Calculated properties

When a film of Al3Zr on a-HfO2 is calculated with r2SCAN (remark: a learned potential made the glass; this method failed a lab check: effective work function on HfO₂), the Φm,eff is 3.45 eV.
We ran r2SCAN on a film of Zn on a-SiO2 (remark: a learned potential made the glass) and found that its Φm,eff is 4.11 eV, its electrode work function (WF) after interface cleavage is 4.17 eV and its unrelaxed work of separation is 0.197 J/m².
We ran r2SCAN on crystalline MoTaN2 on amorphous HfSiO4 with 2 O/nm² between them (remark: a learned potential made the glass; this method failed its lab check) and found that its Φm,eff is 4.432 eV.
We ran r2SCAN on a film of crystalline MoTaN2 on a-Al2O3, interfacial oxygen 7 nm⁻² (remark: a learned potential made the glass; this method failed its lab check) and found that its Φm,eff is 5.457 eV.
We ran r2SCAN on a film of crystalline Cu3Ni on a-HfO2, interfacial oxygen 2 nm⁻² (remark: a learned potential made the glass; this method failed its lab check) and found that its Φm,eff is 5.131 eV.
We ran r2SCAN on a film of Mo3Ni on a-ZrO2 (remark: a learned potential made the glass; this method failed a lab check: effective work function on HfO₂) and found that its Φm,eff is 4.075 eV.
When Zr on amorphous ZrO2 is calculated with r2SCAN (remark: a learned potential made the glass; this method failed a lab check: effective work function on HfO₂), the Φm,eff is 3.657 eV.
We ran r2SCAN on crystalline TaTiN2 on amorphous HfSiO4 with 2 O/nm² between them (remark: a learned potential made the glass; this method failed its lab check) and found that its Φm,eff is 4.616 eV.